DFT results

formula; symmetry; theory; result
Mg2HgZnS4; I-42m; r2SCAN+rVV10 with independent particles and HSE06's gap, at long wavelengths; "static birefringence Δn (IPA) 0.042; long-wavelength refractive index (IPA) 2.24"
WNi8Ir2; P-1; r2SCAN meta-GGA; "DOS at the Fermi level (SOC included) 1.02 per eV per atom; cohesive energy E_c including the spin-orbit interaction 5.19 eV per atom"